Calculated properties

Calculations on Sn4Pt3IrCa2 (P-4m2) with r2SCAN meta-GGA yield a density of electronic states at εF of 0.36 per eV per atom.
With r2SCAN meta-GGA, we obtain for Ca2PdZn4Ga3 (P-4m2) a density of electronic states at εF of 0.36 per eV per atom.
With r2SCAN meta-GGA, we obtain for Al19Co6U2 (C2/m) a density of electronic states at εF of 0.31 per eV per atom.
Calculations on Ca2CuP2 (C2/m) with r2SCAN meta-GGA yield a density of electronic states at εF of 0.073 per eV per atom.
Calculations on Al4Rh3 (R-3m) with r2SCAN meta-GGA yield a density of electronic states at εF of 0.48 per eV per atom.
With r2SCAN meta-GGA, we obtain for ZnRhSc2 (Pmma) a density of electronic states at εF of 0.53 per eV per atom.
With r2SCAN meta-GGA, we obtain for In3RhSc6 (P2_1/m) a density of electronic states at εF of 0.60 per eV per atom.
Calculations on PdNi2Co (R3m) with r2SCAN meta-GGA yield a density of electronic states at εF of 1.01 per eV per atom.
With r2SCAN meta-GGA, we obtain for Pd6Ba2SbTe (C2/m) a density of electronic states at εF of 0.33 per eV per atom.
Calculations on RhCo2Zr8 (C2/m) with r2SCAN meta-GGA yield a density of electronic states at εF of 0.65 per eV per atom.
With r2SCAN meta-GGA, we obtain for Sr2Rh2Ga (C2/c) a density of electronic states at εF of 0.38 per eV per atom.
With r2SCAN meta-GGA, we obtain for MgBa2SbO6 (R-3m) a density of electronic states at εF of 0.44 per eV per atom.
Calculations on BiGa2Mg (P4/mmm) with r2SCAN meta-GGA yield a density of electronic states at εF of 0.32 per eV per atom.
Calculations on AlGaIrCa (Cmc2_1) with r2SCAN meta-GGA yield a density of electronic states at εF of 0.46 per eV per atom.
With r2SCAN meta-GGA, we obtain for Al4CoSc5 (P4/mmm) a density of electronic states at εF of 0.37 per eV per atom.
With r2SCAN meta-GGA, we obtain for Ag5Mg5Ca2 (Pmmm) a density of electronic states at εF of 0.46 per eV per atom.
Calculations on Ga5Ir2Sr (Immm) with r2SCAN meta-GGA yield a density of electronic states at εF of 0.42 per eV per atom.
Calculations on Mg4Au5Ga (P4/mmm) with r2SCAN meta-GGA yield a density of electronic states at εF of 0.28 per eV per atom.
Calculations on YV2Ru2 (I4/mmm) with r2SCAN meta-GGA yield a density of electronic states at εF of 0.72 per eV per atom.
With r2SCAN meta-GGA, we obtain for Sn2Au4CuSr (R-3m) a density of electronic states at εF of 0.27 per eV per atom.
With r2SCAN meta-GGA, we obtain for Y2Ni2Sn (P4/mbm) a density of electronic states at εF of 0.52 per eV per atom.
With r2SCAN meta-GGA, we obtain for Cu12Sb4S13 tetrahedrite a density of electronic states at εF of 0.60 per eV per atom.
With r2SCAN meta-GGA, we obtain for PdCaSi2 (Cmcm) a density of electronic states at εF of 0.33 per eV per atom.
Calculations on Zr2CBi (R3m) with r2SCAN meta-GGA yield a density of electronic states at εF of 0.42 per eV per atom.
Calculations on Au6NiBa2Ge (R-3m) with r2SCAN meta-GGA yield a density of electronic states at εF of 0.38 per eV per atom.
Calculations on Cu15Zn4Ge (P4/mmm) with r2SCAN meta-GGA yield a density of electronic states at εF of 0.29 per eV per atom.
With r2SCAN meta-GGA, we obtain for Sn5Nb6Er (R-3m) a density of electronic states at εF of 0.39 per eV per atom.
With r2SCAN meta-GGA, we obtain for Nb2Ta5 (I4/mmm) a density of electronic states at εF of 1.29 per eV per atom.
Calculations on SnCe3K3Se8 (R-3m) with r²SCAN+rVV10 yield a density of electronic states at εF of 0.83 per eV per atom.
With r²SCAN+rVV10, we obtain for AgAuSnSe4 (Imma) a density of electronic states at εF of 0.28 per eV per atom.
Calculations on U3Co3Sb4 (I-43d) with r2SCAN meta-GGA yield a density of electronic states at εF of 0.37 per eV per atom.
Calculations on Ti2LaSr2O7 (Cm) with r²SCAN+U yield a density of electronic states at εF of 0.058 per eV per atom.